DFT (r2SCAN) gives RhPt2Al3 in P4/mmm, #123 a B_0 of 207 GPa.

r2SCAN+rVV10 predicts that rock salt KCl has a B_0 of 21 GPa. As measured, it has a bulk modulus of 17.4 GPa (ultrasonic).

SevenNet-0 (machine-learned potential) predicts that IrCu5 in Cmmm, #65 has a B_0 of 158 GPa.

DFT (r2SCAN) predicts that beta-MgMoO4 in C2/m has a B_0 of 94 GPa.

r2SCAN+U gives Na2CoGaO4 in R-3m, #166 a B_0 of 148 GPa.

r2SCAN+U+rVV10 predicts that WF5 in C2/c has a B_0 of 26 GPa.

r2SCAN+rVV10 predicts that Ga3Te3I in Pnma has a B_0 of 18 GPa.

r2SCAN+rVV10 gives YI3 in R-3, #148 a B_0 of 12 GPa.

DFT (r2SCAN) gives ordered CoIn0.5Ga0.5 in P4/mmm, #123 a B_0 of 133 GPa.

DFT (r2SCAN) gives Zr2GaAl2 in Fdd2, #43 a B_0 of 116 GPa.

DFT (r2SCAN) predicts that Cu3SbSe4 in Pmn21, #31 has a B_0 of 65 GPa.

DFT (r2SCAN) predicts that TiRhZn2 in Pmmn, #59 has a B_0 of 154 GPa.